Calculated properties

| formula | space group | theory | result |
|---|---|---|---|
| In$_2$NSb | P$\bar{4}$m2 | PBE | density of states N(E) averaged over approximately E$_F$ ± 0.2 eV 0.424 states/eV per atom; Fermi velocity averaged over the Fermi surface 4.655 10⁵ m/s |
| Fr$_2$TlScCl$_6$ | P2$_1$/c | HSEsol | volume per atom 33 Å3/atom |